## ordered In0.5Al0.5P (P-4m2, No. 115)
r2SCAN meta-GGA results
maximum longitudinal piezoelectric stress coefficient: 0.02 C m⁻²
effective d33 along the optimum direction: 0.2 pC/N
max. shear d coefficient: 0.6 pC/N
magnitude of the hydrostatic piezoelectric coefficient dh: 0.0 pC/N
maximum longitudinal piezoelectric voltage coefficient: 2.2 mV m/N
highest electromechanical coupling constant K² (thickness mode): 0.0 %

## BeZnSn2As4 (I-42m)
r2SCAN meta-GGA results
maximum longitudinal piezoelectric stress coefficient: 0.07 C m⁻²
effective d33 along the optimum direction: 0.7 pC/N
max. shear d coefficient: 1.4 pC/N
magnitude of the hydrostatic piezoelectric coefficient dh: 0.0 pC/N
maximum longitudinal piezoelectric voltage coefficient: 5.2 mV m/N
highest electromechanical coupling constant K² (thickness mode): 0.0 %

## C14H20Cl2N2Na2O7S2 (C2, No. 5)
r²SCAN+rVV10 and r²SCAN results
maximum longitudinal piezoelectric stress coefficient: 0.07 C m⁻²
effective d33 along the optimum direction: 4.1 pC/N
max. shear d coefficient: 7.5 pC/N
magnitude of the hydrostatic piezoelectric coefficient dh: 0.3 pC/N
maximum longitudinal piezoelectric voltage coefficient: 121 mV m/N
highest electromechanical coupling constant K² (thickness mode): 0.5 %

## Ag3In2GaSe6 (C2)
r²SCAN+rVV10 and r²SCAN results
maximum longitudinal piezoelectric stress coefficient: 0.30 C m⁻²
effective d33 along the optimum direction: 9.1 pC/N
max. shear d coefficient: 20.5 pC/N
magnitude of the hydrostatic piezoelectric coefficient dh: 0.0 pC/N
maximum longitudinal piezoelectric voltage coefficient: 88.5 mV m/N
highest electromechanical coupling constant K² (thickness mode): 1.1 %

## AgFe(SeO3)2 (Pna21, No. 33)
r²SCAN+U and HSE06 results
maximum longitudinal piezoelectric stress coefficient: 0.09 C m⁻²
effective d33 along the optimum direction: 2.0 pC/N
max. shear d coefficient: 5.0 pC/N
magnitude of the hydrostatic piezoelectric coefficient dh: 0.6 pC/N
maximum longitudinal piezoelectric voltage coefficient: 19.2 mV m/N
highest electromechanical coupling constant K² (thickness mode): 0.1 %

## ordered BeTe0.5Se0.5 (P-4m2, No. 115)
r2SCAN meta-GGA results
maximum longitudinal piezoelectric stress coefficient: 0.33 C m⁻²
effective d33 along the optimum direction: 2.7 pC/N
max. shear d coefficient: 4.8 pC/N
magnitude of the hydrostatic piezoelectric coefficient dh: 0.0 pC/N
maximum longitudinal piezoelectric voltage coefficient: 37.8 mV m/N
highest electromechanical coupling constant K² (thickness mode): 1.0 %

## zinc orthotellurate (R3, No. 146)
r2SCAN meta-GGA results
maximum longitudinal piezoelectric stress coefficient: 0.85 C m⁻²
effective d33 along the optimum direction: 4.4 pC/N
max. shear d coefficient: 8.9 pC/N
magnitude of the hydrostatic piezoelectric coefficient dh: 2.9 pC/N
maximum longitudinal piezoelectric voltage coefficient: 37.6 mV m/N
highest electromechanical coupling constant K² (thickness mode): 1.5 %

## potassium neodymium tetraphosphate (P21, No. 4)
r2SCAN meta-GGA results
maximum longitudinal piezoelectric stress coefficient: 0.33 C m⁻²
effective d33 along the optimum direction: 4.4 pC/N
max. shear d coefficient: 5.7 pC/N
magnitude of the hydrostatic piezoelectric coefficient dh: 3.8 pC/N
maximum longitudinal piezoelectric voltage coefficient: 69.7 mV m/N
highest electromechanical coupling constant K² (thickness mode): 1.9 %

## LaScMoO6 (P312, No. 149)
r2SCAN meta-GGA results
maximum longitudinal piezoelectric stress coefficient: 0.79 C m⁻²
effective d33 along the optimum direction: 3.5 pC/N
max. shear d coefficient: 20.1 pC/N
magnitude of the hydrostatic piezoelectric coefficient dh: 0.0 pC/N
maximum longitudinal piezoelectric voltage coefficient: 10.4 mV m/N
highest electromechanical coupling constant K² (thickness mode): 0.8 %

## ordered In0.2Al0.8Sb (Imm2, No. 44)
r²SCAN+rVV10 and r²SCAN results
maximum longitudinal piezoelectric stress coefficient: 0.10 C m⁻²
effective d33 along the optimum direction: 1.3 pC/N
max. shear d coefficient: 2.4 pC/N
magnitude of the hydrostatic piezoelectric coefficient dh: 0.0 pC/N
maximum longitudinal piezoelectric voltage coefficient: 11.9 mV m/N
highest electromechanical coupling constant K² (thickness mode): 0.1 %

## Ti3O3N2 (Cm, No. 8)
r2SCAN meta-GGA results
maximum longitudinal piezoelectric stress coefficient: 1.25 C m⁻²
effective d33 along the optimum direction: 3.6 pC/N
max. shear d coefficient: 4.4 pC/N
magnitude of the hydrostatic piezoelectric coefficient dh: 3.6 pC/N
maximum longitudinal piezoelectric voltage coefficient: 7.7 mV m/N
highest electromechanical coupling constant K² (thickness mode): 0.9 %

## CdSb2 (Pna21, No. 33)
r²SCAN+rVV10 and r²SCAN results
maximum longitudinal piezoelectric stress coefficient: 0.07 C m⁻²
effective d33 along the optimum direction: 2.8 pC/N
max. shear d coefficient: 5.3 pC/N
magnitude of the hydrostatic piezoelectric coefficient dh: 0.7 pC/N
maximum longitudinal piezoelectric voltage coefficient: 23.6 mV m/N
highest electromechanical coupling constant K² (thickness mode): 0.1 %